Calculated properties

1. orthorhombic RbOCN in Ima2: r2SCAN E_hull 29 meV/atom, cohesive energy 5.08 eV atom⁻¹, density 2.91 g cm⁻³
2. trigonal CaScNi₂Ge₂ in P-3m1: r2SCAN shear modulus 52.7 GPa, Young's modulus E 132 GPa, ν 0.25, density 5.52 g cm⁻³, bulk modulus −V(∂P/∂V) 84.3 GPa, universal anisotropy index (5G_V/GR + KV/KR − 6) 0.69
3. monoclinic NiTa₂Se₆ in C2/m, under 1 GPa pressure: r2SCAN+rVV10 unit cell dimension a 12.40 angstrom, lattice constant b 3.379 angstrom, c-axis lattice parameter 10.29 angstrom, density 7.763 g cm⁻³, average distance from each atom to its closest neighbor 2.443 angstrom, minimum first-shell coordination distance d_min of Ni 2.307 angstrom
4. cubic PbSe₂ in Pa-3: r2SCAN+rVV10 (remark: without LO-TO splitting) ω_max(Γ) 271 1/cm
5. Eu2Rh5B4 in Fmmm: r2SCAN shear modulus 92.9 GPa, Young's modulus E 237 GPa, ν 0.28, density 9.33 g cm⁻³, bulk modulus −V(∂P/∂V) 174 GPa, universal anisotropy index (5G_V/GR + KV/KR − 6) 0.19
6. CsAgC2 in P42/mmc: DD-PBE0 calculated energy gap 4.4 eV
7. tetragonal TaNi₃Pt₄(1 1 4) surface in I4/mmm: r2SCAN work function 5.1 eV
8. SmRh2 in Fd-3m: r2SCAN samarium 5d density of states at the Fermi energy per eV per samarium atom 0.29, rhodium 4d density of states at the Fermi energy per eV per rhodium atom 0.45
9. C20H25NO4 in P1: r2SCAN+rVV10 shortest C–H bond length 1.08 angstrom, shortest C–O bond length 1.21 angstrom, first-neighbor distance r(C–C) 1.35 angstrom, shortest C–N bond length 1.36 angstrom
10. rhombohedral Ru₃OsSi₄ in R-3m: r2SCAN lowest principal value of ρe-ph at 300 K from the r2SCAN functional 4.27 μΩ·cm
11. PdF4 in Fdd2: r2SCAN mean vibrational wavenumber of the Pd sublattice 262 1/cm, mean vibrational wavenumber of the F sublattice 337 1/cm
12. Nb2Pd3Se8 in Pbam, Ce on Pd's site, site 4g at 0.14 0.28 0: DD-RSH-CAM (remark: further charges may be stable) transition level ε(0/+1) measured from the VBM 0.71 eV, donor ionization energy (0/+1) 0.29 eV
13. trigonal MgZn₄O₅ in P3m1: strained cells' stresses (r2SCAN) longitudinal elastic modulus (AMSET input) 203 GPa
14. Ge4CO6 in F-43m: r2SCAN volume per atom 15 Å3/atom
15. hcp Fe: PBEsol lowest zone-center optical phonon frequency (negative if imaginary) 245.4 1/cm
16. tetragonal CdZn₄Te₄S in I-4: DSH calculated direct gap Eg,dir 2.327 eV